formula & symmetry & system & functional & remark & V_LDA [Å³/atom] & energy of formation ΔEf (DFT-LDA) [eV/atom] \\
\hline
cubic TmPd2Sb & Fm-3m & compare: mixture & DFT-LDA & 4f levels left out & 17.90 & -0.902 \\
Heusler YPd2Bi & - & compare: mixture & DFT-LDA & - & 19.36 & -0.767 \\